monoclinic CeCaGeO5 in C2/c; r2SCAN meta-GGA; energy of formation: -2.88 eV per atom
SnSiO3 in R-3; the RPA on parting layers (on PBEsol's orbitals, with r²SCAN+rVV10's spacing and relaxation); exfoliation energy by the RPA: 9.2 meV/Å²
orthorhombic ZrCe2S5 in Pnma; r2SCAN meta-GGA; energy of formation: -2.23 eV per atom
tetragonal DyPrLi2O2Se2 in P4mm; r2SCAN meta-GGA; distance to the next conduction band: 0.31 eV; hole mass: 0.78 m_e; hole density of states mass: 3.8 m_e; effective density of valence states at 300 K: 1.9e+20 per cm³
ZrPtSi in P63mc, (10-10) surface, 14.6 Å film; DFT (PBEsol); density of states within about 0.2 eV of the Fermi level: 0.604 states/eV per atom
MnBO3 in P-1; r²SCAN+U; magnetisation: 1.02 T
tetragonal FeMoSrP2 in I-4m2, spins parallel; r2SCAN meta-GGA; density of states within about 0.4 eV of the Fermi level: 0.438 states/eV per atom; spin polarisation near the Fermi level: -13.49 %; largest spin moment on one atom: 2.393 μB
monoclinic Mo5Ta in P2/m; DFT (PBEsol) (remark: doubtful: it relaxed to a cell whose proportions differ from the given one's by over 8%); lowest optical phonon at the zone centre (negative if imaginary): 162.4 cm⁻¹
antifluorite Na2S, substitutional phosphorus on the sulfur site (PS), in the growth that favours it most; r²SCAN with HSE06 band edges; formation energy with Fermi level in mid gap: 1.05 eV
LaSc2Se4 in Cmcm; r2SCAN meta-GGA; electrons per atom (filled shells, La 5d): 1.8; electrons per atom (filled shells, La 4f): 0.2; band centre from the Fermi level (filled shells, La 4f): -3.00 eV; electrons per atom (filled shells, Sc 3d): 1.7; electrons per atom (filled shells, Se 4p): 4.7; band centre from the Fermi level (filled shells, Se 4p): -4.35 eV
NbV2O7 in Pa-3; r2SCAN meta-GGA; magnetisation: 0.059 T; spin polarisation at Fermi level: 60 %
monoclinic InAg in P21/m; r2SCAN meta-GGA; colour CIELAB (L*): 91; colour CIELAB (a*): 1; colour CIELAB (b*): -2; colour CIELAB (C*): 2
monoclinic RuFeTe4 in P2/m; HSE06 hybrid DFT; theoretical band gap: 1.03 eV
KHg(CN)2I in Cmcm; r²SCAN+rVV10 and r²SCAN; electron Frohlich coupling: 6.37; hole Frohlich coupling: 6.27; mean longitudinal polar phonon: 14 meV
orthorhombic CuSbSe in Pmn21; r2SCAN meta-GGA; net moment: 0.00 μB per atom
orthorhombic ZrInCuSe3 in Cmcm, hydrogen interstitial defect (H(i)); HSE06 hybrid DFT; transition level above valence band (+1/-1): 0.35 eV; transition level below conduction band (+1/-1): 0.44 eV
monoclinic C11H16Ag4I4N4 in P2/c; r²SCAN+rVV10; layer electron affinity: 2.14 eV; layer thickness between outermost nuclei: 5.78 Å; layer spacing in the crystal: 6.39 Å; shortest contact between layers: 2.72 Å
monoclinic Cd2Mg2S3Se in C2; HSE06 hybrid DFT; energy relative to the Amm2 order: 0.226 meV/atom
TiPd5Ge in P4/mmm; r2SCAN meta-GGA; quadrupole coupling size (Ge): 1.84 MHz; highest NQR line (Ge): 0.306 MHz
MnCoRuSn in F-43m; r2SCAN meta-GGA; log moment slope with log volume: 0.71; hydrostatic bulk modulus: 167 GPa
ScF3 (110)/Bi2TeO5 (100) interface; r²SCAN+rVV10; work of separation: 1.00 J/m²; shortest distance across: 2.15 Å; interface dipole: 2.90 eV
trigonal KCsB8O12F2 in P321; HSE06 hybrid DFT; theoretical least direct gap: 8.36 eV; theoretical band gap with spin-orbit coupling: 8.12 eV
trigonal PuNp2Rb3Te6 in P-31m; r²SCAN+rVV10; energy above hull: 31 meV/atom; cohesive energy: 4.00 eV/atom; density: 6.14 g/cm³; formation energy with spin-orbit coupling: -1.360 eV/atom
monoclinic HfO2 in P21/c, oxygen-silicon pair (O(i)–Si(Hf)); PBE0; transition level above valence band (+2/+1): 0.93 eV; transition level above valence band (+1/0): 1.53 eV; transition level above valence band (0/-2): 2.86 eV